Computed values

* 3R-CuAlO2, Si replacing Al: DD-RSH-CAM transition level ε(0/+) measured from the VBM 4.22 eV, donor ionization energy (0/+) 0.12 eV, acceptor ionization energy (-/0) 4.31 eV, transition level ε(-/0) measured down from the CBM 0.03 eV
* SnSiS4 (C2/m, #12): r²SCAN+rVV10 volume per atom 23 A^3/atom
* Cs2NaAl3F12 (R-3m), electrons: r²SCAN+SOC thermoelectric power at 300 K and a carrier density of 1e+18 cm⁻³ -403 μV/K, thermoelectric power at 300 K and a carrier density of 1e+19 cm⁻³ -212 μV/K, thermoelectric power at 300 K and a carrier density of 1e+20 cm⁻³ -68 μV/K
* MgMn2Se2Te (Imm2, #44): PET-OMat-S (machine-learned potential) (remark: not the ground state) wavenumber of the lowest-lying optical phonon at the Brillouin zone centre (negative if imaginary) 50.48 cm-1
* orthorhombic Ba2SiO4, holes in the valence band: HSE06+SOC thermoelectric power at 900 K and a carrier density of 1e+18 cm⁻³ 835 μV/K, thermoelectric power at 900 K and a carrier density of 1e+19 cm⁻³ 637 μV/K, thermoelectric power at 900 K and a carrier density of 1e+20 cm⁻³ 438 μV/K, thermoelectric power at 900 K and a carrier density of 1e+21 cm⁻³ 239 μV/K
* Sc6AsS3 (P21/m, #11): r²SCAN calculated density 3.72 g/cc, energy relative to the most stable decomposition products 35 meV atom⁻¹, cohesive energy (E_coh) 5.16 eV/atom, Fermi-level density of states 0.57 per eV per atom
* Nb3Co2NiSi3 (P3m1, #156), -1% [0001] uniaxial strain: SevenNet-l3i5 (machine-learned potential) energy relative to the unstrained structure 0.260 meV atom⁻¹, uniaxial stress (+ tensile, − compressive) -0.521 GPa
* MgCoBO4 (Pnma), Pr on Mg's site, in the growth that favours it most: r²SCAN with HSE06 band edges defect formation enthalpy with the Fermi energy at midgap 2.80 eV
* Mg3Pd2Al (Fd-3m, #227): r²SCAN bare plasma frequency ωpl 4.98 eV, Fermi-surface rms average of vF 7.26 ×10⁵ m/s, ρ0 × λ 15.5 ×10⁻¹⁶ Ω m²
* O66.67Si33.33 glass, interstitial Cl, arithmetic mean over sites, Fermi level at EV, with respect to molecular Cl2: HSE06 (remark: this method failed its lab check; a learned potential made the glass; HSE06 spreads holes too much in silica) ΔHf of the defect, charge state +1 -0.44 eV, ΔHf of the defect, charge state 0 1.26 eV, ΔHf of the defect, charge state -1 4.67 eV
* LaGeN2 (C2/c, #15): r²SCAN mean Bader basin volume V_Bader of La 20.7 Å3, mean Bader basin volume V_Bader of Ge 13.1 Å3, mean Bader basin volume V_Bader of N 15.2 Å3
* CuFeF6 (R-3, #148): r²SCAN+U energy above the hull (EAH) 0.0 meV atom⁻¹, calculated density 4.08 g/cc